[r2SCAN+rVV10] Ca2SiO4 (010) (Pnma) on a MnTiO3 (01-12) (R-3) substrate: W_sep = 1.54 J/m2, shortest film–substrate distance = 1.90 Å, interface dipole (ID) = -1.17 eV
[r2SCAN+rVV10] Im-3m Ta(110) on P4/mbm V3B2(201): W_sep = 5.54 J/m2, shortest film–substrate distance = 2.32 Å, contact potential difference = 0.31 eV
[r2SCAN+rVV10] P63/mcm Zr5Al3C(10-10) on P21/c Pb2O3(10-1) (remark: this method failed a lab check: work of separation): W_sep = 4.54 J/m2
[r2SCAN+rVV10] BaTe2 (112) (I4/mcm) on a PtS (101) (P4_2/mmc) substrate: W_sep = 1.46 J/m2, shortest film–substrate distance = 2.60 Å, interface dipole (ID) = -1.70 eV
[r2SCAN+rVV10] Sn(100) on TiSi-ended Ti5Si3(0001) (Mn5Si3 structure): W_sep = 1.63 J/m2, effective work of adhesion min(W_sep, 2γ_metal) = 1.19 J/m2, contact angle (CA) = 0 °, interfacial separation = 2.39 Å
[r2SCAN+rVV10] P63/mmc Dy(10-10) on C2/c YNbO4(010) (remark: this method failed a lab check: work of separation): W_sep = 1.57 J/m2
[r2SCAN+rVV10] ReB2 (11−20) (rhenium diboride structure) covered by Al (111): W_sep = 3.62 J/m2, effective work of adhesion min(W_sep, 2γ_metal) = 2.06 J/m2, contact angle (CA) = 0 °, interfacial separation = 1.83 Å
[r2SCAN+rVV10] Bi2O2Se (112) (I4/mmm) on a BN (110) (F-43m) substrate: W_sep = 0.368 J/m2, shortest film–substrate distance = 2.99 Å, interface dipole (ID) = 0.0180 eV
[r2SCAN+rVV10] LaMg2 (110) (Fd-3m) on a MgPd (110) (Pm-3m) substrate: W_sep = 2.12 J/m2, shortest film–substrate distance = 2.75 Å, contact potential difference = -1.03 eV
[r2SCAN+rVV10] Ag (100) (Fm-3m) on a KCl (100) (Fm-3m) substrate (remark: this method failed a lab check: work of separation): W_sep = 0.362 J/m2
[r2SCAN+rVV10] MgF2 (110) (P4_2/mnm) on an In6WO12 (12-3-1) (R-3) substrate: W_sep = 0.934 J/m2, shortest film–substrate distance = 1.97 Å, interface dipole (ID) = 0.304 eV
[r2SCAN+rVV10] Pd (110) (Fm-3m) on a La2Hf2O7 (110) (Fd-3m) substrate (remark: this method failed a lab check: work of separation): W_sep = 1.14 J/m2